First-principles data

At the r2SCAN+rVV10 level, ScSb3Te6 in R-3m shows an IE (monolayer) of 5.30 eV, an electron affinity of an isolated layer of 4.44 eV, a layer thickness z_max − z_min from atomic coordinates of 7.52 angstrom, a layer strain upon isolation from the bulk of -0.3 %, a d_interlayer (bulk) of 10.39 angstrom and a closest atomic contact between neighboring layers of 4.00 angstrom. According to r2SCAN+U, Cr2Ti6O15 in P-1 has a net spin moment of 0.00 Bohr magnetons per atom. According to r²SCAN, V10Ge6B in P-31m has a shear modulus of 121 GPa, an E of 294 GPa, a transverse contraction ratio of 0.21, a crystal density of 7.09 g cm⁻³, a bulk modulus B of 171 GPa and a universal elastic anisotropy (AU) of 0.11. At the r²SCAN level, EuNi9Ge4 in I4/mcm shows a mean atoms-in-molecules (AIM) charge on Eu of 1.43 e, a mean atoms-in-molecules (AIM) charge on Ni of -0.16 e and a mean atoms-in-molecules (AIM) charge on Ge of 0.01 e. According to r2SCAN+rVV10, Ba6NiAg2 in Amm2 has a calculated bandgap energy of 0.00 eV. At the r2SCAN+rVV10 level, RbLaS2 in R-3m shows a per-atom electron population of the occupied Rb(4p) states of 6.0, a rubidium 4p band centre (filled states only, valence band top at zero) of -9.72 eV, a per-atom electron population of the occupied La(5d) states of 1.7, a per-atom electron population of the occupied La(4f) states of 0.2, a lanthanum 4f band centre (filled states only, valence band top at zero) of -0.50 eV and a per-atom electron population of the occupied S(3p) states of 4.9. At the HSE06 level, CaMnSi2O6 in R-3 (-2% [11-20] uniaxial strain) shows a lowest optical phonon frequency at Γ (imaginary shown as negative) of 134.3 cm⁻¹. At the r²SCAN level, Zr3Rh2Cu in Cmmm (remark: metallic, and in good metals electrons carry most of the heat) shows a K/G of 4.10, a longitudinal wave velocity of 4.95 km s⁻¹, a transverse sound velocity of 2.12 km s⁻¹, an average sound speed v_avg of 2.40 km s⁻¹, a Debye temperature of 275 K and a glass limit of κ_lat of 0.76 W/mK. According to r2SCAN+U, K2FeF5·H2O in C2/c has a net spin moment of 0.00 Bohr magnetons per atom. At the HSE06 level, holes in NaTmS2 in R-3m shows a thermopower at 300 K for a doping level of 1e+18 cm⁻³ of 568 uV/K, a thermopower at 300 K for a doping level of 1e+19 cm⁻³ of 371 uV/K, a thermopower at 300 K for a doping level of 1e+20 cm⁻³ of 188 uV/K and a thermopower at 300 K for a doping level of 1e+21 cm⁻³ of 78 uV/K. According to r2SCAN+rVV10 and HSE06, K4Re2OCl10 in I4/mmm has a ν of the strongest IR band of 303 cm⁻¹, an IIR of the strongest band of 633 km/mol, a total intensity of the IR-active modes of 1857 km/mol and an ωLO,max of 874 cm⁻¹. At the r2SCAN with HSE06 band edges level, O vacancy in Ba(OH)Br in Pnma (remark: further charges may be stable) shows an ε(2+/0) − Ev of 2.18 eV and an Ec − ε(2+/0) of 3.57 eV. According to r2SCAN+rVV10, LaH2(111) on top of BaSe(100) has a minimum interfacial distance of 2.63 angstrom and a dipole potential step across the interface of 0.63 eV. According to r2SCAN with HSE06 band edges, a Na vacancy (V_Na) in Na2PdO2 in Immm (in the growth limit that most favours this defect) (remark: further charges may be stable) has a charge-state 0 formation energy (EF at the VB maximum) of 1.17 eV and a charge-state -1 formation energy (EF at the VB maximum) of 1.96 eV. At the r²SCAN level, LuFe2Ge2 in I4/mmm shows a cell volume per atom of 16.1 Å3/atom. At the r2SCAN+rVV10 level, Y3PTe2 in C2/m shows a mean atoms-in-molecules (AIM) charge on Y of 1.70 e, a mean atoms-in-molecules (AIM) charge on P of -2.18 e and a mean atoms-in-molecules (AIM) charge on Te of -1.46 e. According to r²SCAN, La11Cu4Zn9 in Cmmm has a Cu-site Vzz of 5.62 ×10²¹ V/m², a Cu-site field-gradient asymmetry parameter of 0.27, a magnitude of the Cu quadrupole coupling constant of 29.9 MHz and a highest pure quadrupole resonance frequency of copper of 15.1 MHz. According to r2SCAN+U+rVV10, Ag2CoI4 in I-42m has a net spin moment of 0.00 Bohr magnetons per atom. At the r2SCAN+rVV10 level, Ba3Zr2S6 in R-3c shows a width of the energy range where the principal components of Re ε differ in sign of 0.45 eV and an average interband ε₂ between 800 and 2500 nm of 5.4. According to r2SCAN and r2SCAN+rVV10, CH10AlFN2O6P2 in Cmcm has an electronic contribution to the dielectric constant of 2.35, an ionic dielectric constant of 2.71, a RI of 1.53, a birefringence of 0.031, a reflectivity below the band gap of 0.044 and an electronic polarizability volume of 15.9 Å³ per formula unit. According to HSE06 + spin-orbit coupling, holes in La6MgGe2S14 in P3 has a maximum PF/τ at 300 K of 4.3 ×10¹⁰ W/(m K² s), a maximum PF/τ at 600 K of 11 ×10¹⁰ W/(m K² s) and a maximum PF/τ at 900 K of 15 ×10¹⁰ W/(m K² s). According to r2SCAN+U, at the ground state's structure, KBa3Ga5Se10Cl2 in P1 has an estimated depth of the Ce³⁺ 5d level below the conduction band edge of 0.95 eV. According to r2SCAN+rVV10 with HSE06 band edges, BaZrO3(110) on CdSnAs2(110) has a valence-band edge of BaZrO3 above that of CdSnAs2 of -3.12 eV and a conduction-band edge of BaZrO3 above that of CdSnAs2 of 1.36 eV. At the WC level, Nb2AuC in R-3m shows a D(E) averaged from about 0.4 eV below to about 0.4 eV above EF of 0.513 states/eV per atom.